Simulation summary

Task: estimate the r2SCAN result for tetragonal Hf2TiTaN in P4/mmm.
Answer: unit-cell volume 82.27 Å³ and number of formula units Z 1

Q: What does PET-OMat-S (machine-learned potential) give for tetragonal Nb6Mn4CoPd in I4/mmm?
A: The volume of the unit cell is 359.5 Å³, the number of formula units Z is 2 and the volume per atom is 14.98 Å³.

Task: estimate the r2SCAN+rVV10 result for CsTi2Bi2H in P4/mmm.
Answer: conventional cell volume (6 atoms) 153.7 Å³

Task: estimate the r2SCAN result for SrMgB2O5 in Pbca.
Answer: conventional cell volume (Z = 8) 778.3 Å³

Task: estimate the mBEEF result for ScPt2Zn in Fm-3m.
Answer: conventional cell volume (16 atoms) 251.5 Å³

Task: estimate the PBEsol result for chalcopyrite lithium selenoindate in I-42d.
Answer: cell volume 413.5 Å³ and number of formula units Z 4

Q: What does r2SCAN+rVV10 give for monoclinic OsO2F3 in P21/c?
A: The unit-cell volume is 620.6 Å³ and the number of formula units Z is 8.

Q: What does PBEsol give for Sc2SbS in P-6m2?
A: The volume of the conventional unit cell (4 atoms) is 84.24 Å³.

Task: estimate the r2SCANh result for W3PoTe12O48 in P1.
Answer: volume of the conventional unit cell (Z = 1) 749.4 Å³

Task: estimate the r2SCAN+rVV10 result for monoclinic AsSe2 in P21.
Answer: volume of the unit cell (Z = 8) 615.1 Å³

Q: What does r2SCAN give for tetragonal W4CoC2P2 in P-4m2?
A: The conventional cell volume (Z = 1) is 109.0 Å³.

Task: estimate the r2SCAN result for tetragonal AgIr7 in P4/mmm.
Answer: unit cell volume (8 atoms) 116.6 Å³

Q: What does PBEsol give for tetragonal SrFeO2 in P4/mmm?
A: The volume of the unit cell is 51.17 Å³, the number of formula units Z is 1 and the volume per atom is 12.79 Å³.

Q: What does MACE-MPA-0 (machine-learned potential) give for trigonal CsPtO6I in P312?
A: The unit cell volume (9 atoms) is 171.4 Å³.

Q: What does vdW-DF-cx give for monoclinic Bi5Br7 in Cm?
A: The volume of the unit cell (Z = 2) is 832.6 Å³.

Q: What does r2SCAN give for orthorhombic NaHg in Cmmm?
A: The unit cell volume is 201.0 Å³ and the number of formula units Z is 4.

Q: What does r2SCAN give for triclinic MgTi2O2(PO4)2 in P-1?
A: The cell volume V is 171.2 Å³ and the number of formula units Z is 1.

Task: estimate the rigid-ion Morse (force field) result for cubic Ba3SrZr4O12 in Im-3m.
Answer: cell volume 587.2 Å³ and number of formula units Z 2

Q: What does WC give for trigonal Sn3SeTe2 in P-3m1?
A: The volume of the conventional unit cell is 175.8 Å³ and the number of atoms in the cell is 6.

Q: What does r2SCAN+rVV10 give for rhombohedral NiSc7I12 in R-3?
A: The unit-cell volume (hexagonal axes, Z = 3) is 1922 Å³.

Q: What does r2SCAN give for monoclinic Mn2W2O9 in C2/c?
A: The unit cell volume is 590.2 Å³, the number of atoms in the cell is 52 and the volume per atom is 11.35 Å³.

Task: estimate the PET-MAD-S 1.6 (machine-learned potential) result for hexagonal TaNb4N5 in P-6m2.
Answer: volume of the unit cell 109.1 Å³ and number of formula units Z 1

Task: estimate the BEEF-vdW result for rhombohedral BiSb2Te4 in R-3m.
Answer: cell volume V (hexagonal axes) 738.5 Å³ and number of formula units Z 3

Q: What does HSE06 give for tetragonal LiAgPb2Te2F2 in P-4m2?
A: The volume of the conventional unit cell is 179.4 Å³ and the number of formula units Z is 1.